Computed values

[HSE06+D3] Ga2Te5(NH2)2 (space group P1): formation energy = -0.32 eV/atom
[PBEsol] Ti3SiRu4 (space group Im-3m): density = 8.813 g/cm³, mean distance to the nearest neighbour = 2.602 Å, lattice constant a = 6.010 Å, mean distance from Ti to its 8 nearest neighbours = 2.602 Å, mean distance from Si to its 8 nearest neighbours = 2.602 Å
[r²SCAN+U] Co3(PO4)2(OH)2 (space group P-1): density = 4.08 g/cm³
[r2SCAN] intermetallic TiMo2Al (space group P4/mmm): elastic constant C13 = 96.13 GPa, elastic constant C33 = 341.8 GPa, elastic constant C44 = 61.63 GPa, Drude plasma energy (mean over directions) = 4.545 eV, Drude plasma energy (in the basal plane) = 3.213 eV, Drude plasma energy (along c) = 6.427 eV
[HSE06] LuCuSe2 (lutetium copper selenide) (space group Pnma): computed least direct gap = 2.27 eV
[PBEsol with the coupling to phonons] intermetallic Sr2Cd (space group I4/mmm): Sommerfeld coefficient γ = 6.32 mJ/(mol K²)
[PBE+D2] GeSi2 (space group P-1), neutral vacancy on the Ge sublattice (next to 2 Ge and 2 Si), cell size N_atoms = 24: computed gap between filled and empty levels = 0.000 eV
[r2SCAN] Sr6Au2N3Cl (space group P-3m1): magnetic moment = 0.00 μB/atom